First-principles data

compound & space group & functional & L* value & a* (CIELAB colour) & CIELAB b* & chroma (C*ab) \\
\hline
HfCoB3 & Cmcm & r²SCAN & 78 & -3 & 7 & 8 \\
Ga2ZnAu6 & #12 & r²SCAN & 90 & 0.00 & 6 & 6 \\
Zn7Ru & #225 & r²SCAN & 82 & -4 & 2 & 5 \\
GaRuCrV & #216 & r²SCAN & 77 & 2 & -2 & 3 \\
Ru3Ti2Ge & #65 & r²SCAN & 80 & 0.00 & -3 & 3 \\
GaAgMg & #107 & r²SCAN & 85 & 3 & -6 & 7 \\
Zn2IrBaGe & #123 & r²SCAN & 68 & 0.00 & -4 & 4 \\
SrLa2Rh2 & C2/m & r²SCAN & 73 & 2 & -2 & 3 \\
AlHfCu2 & #194 & r²SCAN & 77 & -2 & 2 & 2 \\
AlPd6Mg5 & #71 & r²SCAN & 83 & 2 & 14 & 14 \\
In2Au2Mg5 & #64 & r²SCAN & 93 & 0.00 & 0.00 & 0.00 \\
Tc3NiP4 & Pm & r²SCAN & 75 & -1 & 3 & 3 \\
AgMg2BaSi & #107 & r²SCAN & 80 & -5 & 2 & 5 \\
PtRuZrMg & #216 & r²SCAN & 74 & 1 & 2 & 2 \\
Zn3Ca2Sr & #123 & r²SCAN & 80 & 1 & 0.00 & 1 \\
TaZr3Se8 & #166 & r²SCAN+rVV10 & 71 & -4 & 19 & 20 \\